DFT (r2SCAN) predicts that Au4YCa2Ba (R-3m) has a ρλ product along the least favorable axis of 36.0 ×10⁻¹⁶ Ω m².
DFT (r2SCAN) gives Al4Ag2Ba3 (C2/m) a ρλ product along the least favorable axis of 49.8 ×10⁻¹⁶ Ω m².
DFT (r2SCAN) predicts that Ga2PtSc2 (P4/mbm) has a ρλ product along the least favorable axis of 32.2 ×10⁻¹⁶ Ω m².
r²SCAN+rVV10 predicts that YLa5P6 (C2/m) has a ρλ product along the least favorable axis of 864 ×10⁻¹⁶ Ω m².
DFT (r2SCAN) predicts that AlCu2Y6 (Immm) has a ρλ product along the least favorable axis of 36.6 ×10⁻¹⁶ Ω m².
DFT (r2SCAN) gives Sc2Si (P-62m) a ρλ product along the least favorable axis of 71.4 ×10⁻¹⁶ Ω m² and a spin polarization P of the electric current of 56 %.
DFT (r2SCAN) gives Ba2Zn2SnSi (P-6m2) a ρλ product along the least favorable axis of 142 ×10⁻¹⁶ Ω m².
DFT (r2SCAN) predicts that Ga2Ta5Si (I4/mcm) has a ρλ product along the least favorable axis of 21.9 ×10⁻¹⁶ Ω m².